With an independent-particle absorption spectrum (r²SCAN, shifted to HSE06's gap), we obtain for TaW12ReS28 in Pm a calculated absorption onset offset E_onset − E_g of 0.76 eV, a birefringence at 589 nm of 1.042 and a refractive index n (λ = 589 nm) of 3.74.